Calculated properties

## Cu3(SeO3)2I2 (space group C2/m)
r2SCAN+rVV10 shifted to the HSE06 gap results
RI (long-wavelength limit): 2.25
ion-clamped dielectric constant: 5.08
n at 589 nm: 2.55
Δn(λ → ∞): 0.530
birefringence at 589 nm: 0.858
photon energy at which the direct absorption coefficient reaches 1 μm⁻¹: 2.44 eV

## tetragonal KBrF4 (potassium tetrafluorobromate) (space group I4/mcm), n-type conduction
HSE06 + spin-orbit coupling results
S (900 K, doping 1e+18 cm⁻³): -688 μV/K
S (900 K, doping 1e+19 cm⁻³): -490 μV/K
S (900 K, doping 1e+20 cm⁻³): -296 μV/K
S (900 K, doping 1e+21 cm⁻³): -123 μV/K

## orthorhombic Ca2PdAu3 (space group Pmm2)
DFT-r2SCAN results
ΔHf: -0.7 eV atom⁻¹

## tetragonal Fe5Al2Ge (space group I4/mmm)
DFT-r2SCAN results
compression modulus: 145 GPa

## rhombohedral Ag6SbF12 (space group R-3)
DFT-HSE06 results
calculated energy band gap: 0.0 eV

## orthorhombic La5Ti5O17 (space group Pnnm)
r2SCAN+U results
NN Ti–O separation: 1.81 Å
NN La–O separation: 2.42 Å

## Nb2MoWSe8 (space group Pm)
rev-vdW-DF2 results
volume per atom: 21 Å^3/atom

## LaPt2Zn2 (space group I4/mmm)
DFT-r2SCAN results
C11: 142 GPa
C12: 89.6 GPa
C13: 110 GPa
C33: 160 GPa
C44: 25.5 GPa
C66: 14.8 GPa

## Ag5SnSe6 (space group C2/m)
DFT-r2SCAN results
Re εr at 633 nm wavelength: -0.56
optical dielectric constant (imaginary part, 633 nm): 4.8

## tetragonal HoBi2O4Cl (space group P4/mmm), at 600 K
DFT-r2SCAN results
lattice thermal conductivity (κl) along [100]: 4.5 W/m-K
lattice thermal conductivity κl in the b direction: 4.5 W/m-K
lattice thermal conductivity κl in the c direction: 0.68 W/m-K

## hexagonal IrCo6Ni (space group P-6m2), neutral Co vacancy (site 2 of 2), 24-atom cell
MVS results
electronic DOS in a window of about ±0.4 eV centered on the Fermi energy: 0.873 states/eV per atom
DOS spin polarization near EF: -66.34 %
net μ_spin per cell: 36.54 μ_B
largest single-site spin moment (m_max): 1.974 μ_B

## cubic Pd3VSe4 (space group P-43m)
r2SCAN+rVV10 results
Pd atomic magnetic moment μ(Pd): 0.13 μ_B
V atomic magnetic moment μ(V): 0.36 μ_B